## VMoSSe3 [P3m1]
HSE06+D3(BJ) results
cell volume V (6 atoms): 109.1 Å³

## La2ThIn [P4/mmm]
r2SCAN+rVV10 results
cell volume V (4 atoms): 124.2 Å³

## PbGe2F6 [C2/m]
GGA-PBEsol results
cell volume V: 305.1 Å³
number of formula units Z: 2
volume per atom: 16.95 Å³

## VAs [I41md]
GAM results
cell volume V (Z = 4): 114.9 Å³

## monoclinic Sr2AgF7 [P21, #4]
r2SCAN meta-GGA results
cell volume V: 867.0 Å³
number of formula units Z: 6

## rock-salt YSb [Fm-3m]
GGA-PBE results
cell volume V (Z = 4): 238.8 Å³

## rhombohedral Ru2AgCu4 [R3m, #160]
r2SCAN meta-GGA results
cell volume V (hexagonal axes, Z = 3): 274.9 Å³

## tetragonal GdPt2AlSi [P4/nmm, #129]
r2SCAN meta-GGA results
cell volume V (10 atoms): 178.6 Å³

## orthorhombic Sc3Mg4Al [Immm, #71]
r2SCAN meta-GGA results
cell volume V: 350.2 Å³
number of formula units Z: 2

## KLaTiO4 [P4/nmm]
GGA-PBEsol results
cell volume V (Z = 2): 195.9 Å³
volume per atom: 13.99 Å³

## orthorhombic La3RuGe3 [Cmcm, #63]
r2SCAN meta-GGA results
cell volume V (28 atoms): 671.2 Å³
volume per atom: 23.97 Å³

## tetragonal Sr2ScAgF8 [I4/mmm, #139]
r2SCAN meta-GGA results
cell volume V: 345.8 Å³
number of atoms in the cell: 24

## V6CS2 [C2/m]
r2SCAN meta-GGA results
cell volume V: 212.6 Å³
number of formula units Z: 2
volume per atom: 11.81 Å³

## tetragonal AgAuIn2Te4 [P-42m, #111]
r2SCAN+rVV10 results
cell volume V: 536.0 Å³
number of atoms in the cell: 16

## monoclinic CsW2CrO7 [P21, #4]
PBE+U results
cell volume V: 327.4 Å³
number of atoms in the cell: 22
volume per atom: 14.88 Å³

## CuAu-ordered GaAs0.5P0.5
GFN1-xTB (tight binding) results
cell volume V (4 atoms): 92.69 Å³
volume per atom: 23.17 Å³

## orthorhombic MgBe2Se3 [Cmc21, #36]
r2SCAN meta-GGA results
cell volume V (Z = 4): 476.6 Å³
volume per atom: 19.86 Å³

## tetragonal BeCuAgGeSe4 [I-4, #82]
HSE06 hybrid DFT results
cell volume V (16 atoms): 349.0 Å³
volume per atom: 21.82 Å³

## tetragonal TaRhW2 [P4/mmm, #123]
PET-OMat-S (machine-learned potential) results
cell volume V: 65.06 Å³
number of formula units Z: 1

## monoclinic RbBaScSi2O7 [P21/m, #11]
r2SCAN meta-GGA results
cell volume V (Z = 2): 339.1 Å³

## orthorhombic Cr5Ni3 [Cmmm, #65]
MEAM (force field) results
remark: doubtful: it relaxed to a cell whose proportions differ from the given one's by over 8%
cell volume V: 185.3 Å³
number of formula units Z: 2

## monoclinic Tl2OsCOBr2F3 [P21/c, #14]
r2SCAN+rVV10 results
cell volume V: 1722 Å³
number of formula units Z: 8
volume per atom: 21.53 Å³

## rhombohedral AlNb3O6 [R3m, #160]
r2SCAN meta-GGA results
cell volume V (hexagonal axes): 1784 Å³
number of formula units Z: 15
volume per atom: 11.89 Å³

## Co3Ni2Al5 [P4/mmm]
EAM (force field) results
cell volume V: 113.1 Å³
number of formula units Z: 1